Formula; Space group; Method; Shear modulus [GPa]; Modulus of elasticity [GPa]
Tb₄Zn₃Al; Pmmm; r2SCAN; 37; 93